First-principles data

* HgZn3S4 (space group No. 8): DFT-HSE06 conventional cell volume 342.0 Å³, number of formula units Z 2
* Ti3Sb (space group P63/mmc): DFT-r2SCAN conventional cell volume (8 atoms) 141.4 Å³